DFT results

compound	space group	case	theory	result
KNa2P3O9	P-1	at 300 K	DFT-r2SCAN	lattice thermal conductivity 1.1 W/(m K); isotopically pure lattice thermal conductivity 1.1 W/(m K); lattice thermal conductivity in 100 nm grains 0.96 W/(m K); lattice thermal diffusivity 0.51 mm²/s; isochoric heat capacity 2.12 MJ/(m³ K); heat capacity weighted anharmonic linewidth percent of frequency 4.4
BaIn2Se2S2	Cccm	at 300 K	r2SCAN+rVV10	lattice thermal conductivity 2.6 W/(m K); isotopically pure lattice thermal conductivity 2.6 W/(m K); lattice thermal conductivity in 100 nm grains 1.7 W/(m K); lattice thermal diffusivity 2.0 mm²/s; isochoric heat capacity 1.32 MJ/(m³ K); heat capacity weighted anharmonic linewidth percent of frequency 2.3
CaSO4	P6_222	600 K	DFT-r2SCAN	lattice thermal conductivity 1.5 W/(m K); isotopically pure lattice thermal conductivity 1.5 W/(m K); lattice thermal conductivity in 100 nm grains 1.4 W/(m K); lattice thermal diffusivity 0.63 mm²/s; isochoric heat capacity 2.41 MJ/(m³ K)
SrIn2P2	P6_3/mmc	300 K	r2SCAN+rVV10	lattice thermal conductivity 7.8 W/(m K); isotopically pure lattice thermal conductivity 7.8 W/(m K); lattice thermal conductivity in 100 nm grains 4.2 W/(m K); lattice thermal diffusivity 5.3 mm²/s; isochoric heat capacity 1.48 MJ/(m³ K); heat capacity weighted anharmonic linewidth percent of frequency 1.3
La2NSeF	C2/m	300 K	DFT-r2SCAN	lattice thermal conductivity 3.5 W/(m K); isotopically pure lattice thermal conductivity 3.5 W/(m K); lattice thermal conductivity in 100 nm grains 2.6 W/(m K); lattice thermal diffusivity 2.1 mm²/s; isochoric heat capacity 1.69 MJ/(m³ K); heat capacity weighted anharmonic linewidth percent of frequency 2.0
In2TeSe4	I4/m	300 K	r2SCAN+rVV10	lattice thermal conductivity (a) 2.9 W/(m K); lattice thermal conductivity (b) 2.9 W/(m K); lattice thermal conductivity (c) 4.0 W/(m K)
BaSiN2	Cmce	300 K	DFT-r2SCAN	lattice thermal conductivity 7.6 W/(m K); isotopically pure lattice thermal conductivity 7.7 W/(m K); lattice thermal conductivity in 100 nm grains 5.4 W/(m K); lattice thermal diffusivity 4.0 mm²/s; isochoric heat capacity 1.90 MJ/(m³ K); heat capacity weighted anharmonic linewidth percent of frequency 1.3
LaSnF7	P21/c	at 300 K	DFT-r2SCAN	lattice thermal conductivity 1.7 W/(m K); isotopically pure lattice thermal conductivity 1.7 W/(m K); lattice thermal conductivity in 100 nm grains 1.4 W/(m K); lattice thermal diffusivity 0.79 mm²/s; isochoric heat capacity 2.16 MJ/(m³ K); heat capacity weighted anharmonic linewidth percent of frequency 4.0